formula, space group, functional, absorption threshold for vertical transitions at α = 1 μm⁻¹ [eV], calculated absorption edge offset above E_g [eV], absorption threshold for vertical transitions at α = 10 μm⁻¹ [eV], direct absorption coefficient at 589 nm [per μm], ideal solar conversion efficiency of a 0.5 micron thick PV cell without phonon-assisted absorption [%]
C19H10BrCl3O, "P-1, No. 2", r²SCAN+rVV10 shifted to the HSE06 gap, 3.14, 0.15, 3.91, 0.00, 2.9
LiCmMo2O8, "I-4, No. 82", r²SCAN shifted to the HSE06 gap, 4.76, 0.24, 4.96, 0.00, 0.0
Ba3Pb2(BO3)3Cl, C2221, r²SCAN shifted to the HSE06 gap with spin–orbit coupling, 4.20, 0.30, 4.61, 0.00, 0.0
AcSCl, "P21/c, No. 14", r²SCAN+rVV10 shifted to the HSE06 gap, 4.48, 0.09, 4.65, 0.00, 0.0